DFT results

According to r2SCAN+rVV10, Cs2TeSe2 in Imm2 has a volume of the unit cell of 370.5 Å³ and a number of formula units Z of 2.
According to r²SCAN, Li2PdH2 in I4/mmm has a cell volume V (10 atoms) of 98.60 Å³ and a volume per atom of 9.860 Å³.
According to r2SCAN+rVV10, ThGeTe in I4/mmm has a cell volume of 325.0 Å³, a number of atoms in the cell of 12 and a volume per atom of 27.08 Å³.
At the HSE level, LiGdGeSiN4 in I-4 shows a unit cell volume (16 atoms) of 184.2 Å³.
According to r2SCAN+U, GdFePoO6 in P-31c has a conventional cell volume (Z = 2) of 241.9 Å³.
According to GGA-PBEsol, Sn2SSeTe2 in C2 has a volume of the unit cell (12 atoms) of 373.9 Å³.
According to r2SCAN+U, Sr2CoO4 in C2/m has a conventional cell volume of 367.4 Å³ and a number of atoms in the cell of 28.
At the DFT-LDA level, WRu in Cmmm shows a volume of the unit cell of 114.2 Å³ and a number of formula units Z of 4.
At the r²SCAN level, MgSc2SiS6 in R-3 shows a unit-cell volume (hexagonal axes, Z = 3) of 586.3 Å³.
At the DFT-LDA level, CdHgTiSe4 in I-4 shows a volume of the conventional unit cell (14 atoms) of 353.6 Å³.
At the GGA-PBEsol level, MgHf4N5 in I4/m shows a volume of the conventional unit cell of 222.2 Å³ and a number of formula units Z of 2.
According to r2SCAN+rVV10, CaSiS3 in Cmce has a volume of the unit cell of 931.6 Å³ and a number of atoms in the cell of 40.
At the GGA-PBEsol level, MgCdO2 in Pmmn shows a unit cell volume (8 atoms) of 90.27 Å³.
At the r2SCAN+rVV10 level, antifluorite potassium hexachloropalladate shows a conventional cell volume (36 atoms) of 891.0 Å³.
At the r2SCAN+rVV10 level, CsMg3HgBi3 in Pmm2 shows a unit-cell volume (Z = 1) of 263.3 Å³.
According to r2SCAN+rVV10, Cu4WSe5 in Cm has a unit cell volume (80 atoms) of 1664 Å³.
According to SCAN, MgTaO3 in Pm-3m has a unit cell volume of 62.13 Å³ and a number of formula units Z of 1.
At the r²SCAN level, CuScSe2 in P4/mmm shows a unit cell volume (4 atoms) of 77.57 Å³.
At the r²SCAN level, NaYBeF6 in P21/m shows a conventional cell volume of 221.0 Å³ and a number of atoms in the cell of 18.
According to EAM (force field), ZrNiPt7 in Fmm2 has a unit cell volume (36 atoms) of 552.6 Å³.
According to GGA-PBEsol, LaLiSTe in R-3m has a unit cell volume (hexagonal axes) of 641.3 Å³ and a number of atoms in the cell of 24.
At the r²SCAN level, Rb6PoO6 in R-3 shows a unit-cell volume (hexagonal axes) of 833.8 Å³ and a number of formula units Z of 3.
At the PET-OMat-S (machine-learned potential) level, PbCd3Se2Te2 in Pmm2 shows a cell volume (8 atoms) of 285.7 Å³.
According to GGA-PBEsol, CoRhAs2 in P-3m1 has a cell volume V of 57.90 Å³ and a number of atoms in the cell of 4.